DFT results

1. amorphous As50Ge16Se34: r²SCAN with HSE06's shift (remark: a learned potential made the glass) refractive index at 1550 nm 3.199
2. cubic PtAg<sub>3</sub> (Pm-3m), (110)-oriented surface: r2SCAN surface energy 1.3 J/m²
3. KZn4P3 (#166): r2SCAN electron density of states mass 2.4 m_e, effective density of conduction states at 300 K 9.3e+19 per cm³, distance to the next conduction band 0.78 eV, hole mass 0.51 m_e, hole density of states mass 1.1 m_e, effective density of valence states at 300 K 2.9e+19 per cm³
4. SrEu4Mg (P4/mmm): HSE06 transverse speed of sound in a polycrystal 1.469 km/s, elastic Debye temperature 134.0 K
5. monoclinic U<sub>2</sub>Se<sub>3</sub>S (C2/m): r²SCAN+rVV10 shifted to the HSE06 gap computed onset above band gap 0.25 eV, onset of direct absorption at 10 per μm 2.07 eV, efficiency of an ideal solar cell 0.5 μm thick by direct absorption 18.3 %
6. AgInCl5 (#15): r²SCAN+rVV10 mean electron effective mass 14.00 electron masses
7. Ti2Ga (P63/mmc): r2SCAN cohesive energy 4.53 eV per atom
8. Pt4Zn7Ga (P-1): r2SCAN electrons per atom (filled shells, Ga 4p) 2.9, band centre from the Fermi level (filled shells, Ga 4p) -4.22 eV
9. trigonal WMoSe<sub>4</sub> (P-3m1): HSE06 + SOC undoped Seebeck coefficient (a, 900 K) 65 μV/K
10. rhombohedral Fe<sub>12</sub>GaSi<sub>3</sub> (R-3m): r2SCAN states at the Fermi level 0.71 per eV per atom
11. cubic ScRuRhGa (F-43m): HSE06 elastic constant C44 81.30 GPa, Poisson's ratio (Hill average) 0.301, longitudinal speed of sound in a polycrystal 5.766 km/s, transverse speed of sound in a polycrystal 3.079 km/s, elastic Debye temperature 417.5 K
12. monoclinic AsSeS (C2/m): r²SCAN+rVV10 energy above hull 110 meV/atom, cohesive energy 2.98 eV/atom, density 4.54 g/cm³
13. alpha-CdUO<sub>4</sub>: r²SCAN shifted to the HSE06 gap onset of direct absorption at 1 per μm 3.78 eV, computed onset above band gap 0.25 eV, onset of direct absorption at 10 per μm 3.79 eV, direct absorption at 589 nm 0.00 per μm, efficiency of an ideal solar cell 0.5 μm thick by direct absorption 0.3 %
14. Fm-3m NaBr(100) on Fd-3m Ge(100): r²SCAN+rVV10 work of separation 0.363 J/m², shortest distance across 3.08 Å, interface dipole -1.03 eV
15. orthorhombic La<sub>2</sub>RhN<sub>3</sub> (Immm): r2SCAN shear modulus 82.9 GPa, Young's modulus 212 GPa, Poisson ratio 0.28, density 7.58 g/cm³, hydrostatic bulk modulus 151 GPa, universal anisotropy index 0.46
16. orthorhombic UAm<sub>3</sub>O<sub>7</sub> (Cmcm): r²SCAN+U electron mass (along c) 6.4 m_e, electron mass (along a) 18 m_e, electron mass (along b) 22 m_e
17. Sr5Au2O7 (C2/m): r2SCAN volume 16 Å³ per atom
18. orthorhombic Ni<sub>13</sub>Al<sub>3</sub> (Amm2), Si<sub>Al</sub> (next to 2 Al and 10 Ni), 1 in 6: PBEsol substitution energy -0.3 eV
19. C9H16N2O3 (P-1): r²SCAN+rVV10 computed least direct gap 4.35 eV
20. LaSe2 (P21/c): r²SCAN and r²SCAN+rVV10 highest polar longitudinal frequency 204 cm-1
21. Ba3V2O8 (R-3m), C on O's site, site 6c at 0 0 0.33: r²SCAN with HSE06 band edges transition level above valence band (+1/-1) 3.50 eV, transition level below conduction band (+1/-1) 1.88 eV, transition level above valence band (-1/-2) 3.94 eV, transition level below conduction band (-1/-2) 1.44 eV
22. rhombohedral Ti<sub>3</sub>VTe<sub>8</sub> (R-3m), ultrathin sheet, 1 layer: r²SCAN+D3(BJ) work function 5.1 eV
23. Lu4Zr3O12 (P1), Cl on O's site, site 1a at 0.47 0.63 0.18, in the growth that favours it most: r²SCAN with HSE06 band edges formation energy with Fermi level at valence band top (charge +1) -1.98 eV, formation energy with Fermi level at valence band top (charge -1) 7.71 eV
24. monoclinic LiCl<sub>2</sub>F<sub>8</sub> (C2/c): r²SCAN+rVV10 net magnetic moment 0.1 μB per atom
25. Zr<sub>2</sub>Rh contact to InGaP<sub>2</sub>(110): r²SCAN with HSE06 band edges (remark: this method failed its lab check) electron barrier 0.74 eV, hole barrier 1.00 eV
26. orthorhombic TaPt (Cmcm), -3% biaxial strain in the (010) plane: HSE06 lowest optical phonon at the zone centre (negative if imaginary) 96.42 cm⁻¹
27. BaSi(PO4)2 (C2/m): r²SCAN shifted to the HSE06 gap refractive index at long wavelengths 1.64, electronic permittivity 2.68, refractive index at 589 nm 1.65, birefringence at long wavelengths 0.028, birefringence at 589 nm 0.029, Abbe number 86
28. tetragonal YIrCuSi<sub>2</sub> (I-4m2): r2SCAN states at the Fermi level 0.53 per eV per atom
29. monoclinic Co<sub>5</sub>Ga<sub>3</sub>Sn<sub>2</sub> (P2<sub>1</sub>/m), neutral Co<sub>Sn</sub> (11-fold site), 40-atom cell, from the pure elements: PBEsol (remark: doubtful: it relaxed to a cell whose proportions differ from the given one's by over 8%) formation energy 1.1 eV
30. monoclinic Sr<sub>2</sub>AlGeP (P2<sub>1</sub>/m), N<sub>Ge</sub>: r²SCAN+rVV10 with HSE06 band edges transition level above valence band (+1/0) 0.48 eV, transition level below conduction band (+1/0) 0.21 eV, transition level above valence band (0/-1) 0.56 eV, transition level below conduction band (0/-1) 0.12 eV
31. BeTe (F-43m): r²SCAN, Reuss's bound at 300 K Reuss bulk modulus at 300 K by r2SCAN 57.0 GPa [experimental value: bulk modulus = 66.8 GPa]
32. monoclinic Tl<sub>2</sub>Cr<sub>2</sub>TiSe<sub>6</sub> (C2/m): r²SCAN+rVV10 formation energy -0.9 eV per atom